With r²SCAN, we obtain for Li2PdAu [Fm-3m] a calculated density of 9.67 g/cm^3, a ΔE vs. competing phases of 13 meV/atom, a cohesion energy of 3.15 eV/atom and a Fermi-level density of states of 0.22 per eV per atom.
Calculations on Th3BC [C2/m] with r²SCAN yield an average volume per atom of 22.3 Å3/atom.
With DD-RSH-CAM with spin-orbit coupling, we obtain for Cs2Si2S5 [I-42m] a theoretical difference between the lowest direct and fundamental band gaps (E_dir − Eg) in DD-RSH-CAM of 0.00 eV.
With GGA-PBE, we obtain for AgHgF7 [Imma] a theoretical direct band gap of 0.44 eV.